Computed values

formula & space group & case & theory & remark & result & experiment \\
\hline
HgTe & P3221 & Hg on Te's site & r2SCAN+rVV10 with HSE06 band edges & - & (0/2-) thermodynamic transition level above the valence band edge 0.76 eV; (0/2-) thermodynamic transition level below the conduction band edge 0.20 eV & - \\
Cl4 Gd2 S1 & C2/c, No. 15 & (001) slab, thickness t = 10.3 Å & DFT (PBEsol) & - & E_surf 0.60 J/m2 & - \\
Cl2 Hg1 O2 Sr2 & C2/m, No. 12 & - & GW (G₀W₀@PBE) & - & calculated energy band gap 5.26 eV & - \\
F-43m InAs(110) on Fm-3m ZrO2(110) & - & - & r2SCAN+rVV10 with HSE06 band edges & - & valence band offset (film relative to the substrate) 2.86 eV; conduction band offset (film relative to the substrate) -1.84 eV & - \\
C2H2N8O3Pb & C2/c, No. 15 & p-type carriers & HSE06+SOC & - & maximum PF/τ at room temperature 11 ×10¹⁰ W/(m K² s); maximum PF/τ at 600 K 11 ×10¹⁰ W/(m K² s); maximum PF/τ at 900 K 9.9 ×10¹⁰ W/(m K² s) & - \\
CsYP4O12 & P21/c & - & hybrid DFT (HSE06) & - & calculated smallest direct band-gap energy E_g,dir 7.66 eV; calculated band gap with SOC 7.67 eV & - \\
Bi2 Fe1 O6 & P4_2/mnm, No. 136 & (001) slab, terminated by a half-occupied layer of FeO2, with BiO2 beneath & DFT (r2SCAN) & - & WF 6.27 eV & - \\
ruthenium aluminide (110)/yttrium orthoaluminate (100) (orthorhombic perovskite type) interface & - & - & r2SCAN+rVV10 & this method failed a lab check: a work of adhesion's change between two substrates & ideal work of separation 1.51 J/m2; work of adhesion (lesser of the work of separation and twice the metal surface energy) 1.51 J/m2; wetting angle 116 ° & - \\
KH2PO3S & Cm & - & DFT (r2SCAN) & - & dominant Raman mode frequency 640 cm^-1; percentage of the total Raman spectral area in the strongest line 23; Raman efficiency (strongest line) 56 ×10⁻⁹ per cm per sr; combined scattering efficiency of all Raman-active modes 240 ×10⁻⁹ per cm per sr; directionally averaged high-frequency permittivity 2.62 & - \\
Ba2Ti3O8 & C2/m & electrons & HSE06+SOC & - & thermoelectric power at 900 K and a carrier density of 1e+18 cm⁻³ -812 μV/K; thermoelectric power at 900 K and a carrier density of 1e+19 cm⁻³ -614 μV/K; thermoelectric power at 900 K and a carrier density of 1e+20 cm⁻³ -416 μV/K; thermoelectric power at 900 K and a carrier density of 1e+21 cm⁻³ -217 μV/K & - \\
CuAu(101)/zirconia(101) (tetragonal zirconia structure) interface & - & - & r2SCAN+rVV10 with HSE06 band edges & - & Schottky barrier Φ_n 1.76 eV & - \\
4H-Si & P63/mmc & - & DFT (r2SCAN) & - & shear modulus of elasticity 68 GPa; elastic modulus (E) 165 GPa & Si (Fd-3m): shear modulus = 66.2 GPa, Young's modulus = 165 GPa \\
Cd4 In1 Sr5 & P4/mmm, No. 123 & - & DFT (r2SCAN) & - & ⟨V_Bader⟩(Sr) 22.5 Å^3; ⟨V_Bader⟩(Cd) 43.1 Å^3; ⟨V_Bader⟩(In) 45.5 Å^3 & - \\
Ni1 Sb1 Ta1 & P6_3/mmc, No. 194 & - & hybrid DFT (HSE06) & doubtful: it includes the strain energy of another functional's geometry & E_form -0.10 eV per atom & - \\
anti-Ruddlesden-Popper Ba4Bi2O & - & - & r2SCAN+rVV10 & - & incompressibility 37 GPa & - \\
Ga1 Li5 O4 & Pmmn, No. 59 & - & DFT (r2SCAN) & - & energy above the ground-state hull 11 meV atom⁻¹; cohesive energy 4.30 eV per atom; crystal density 2.94 g/cm³ & - \\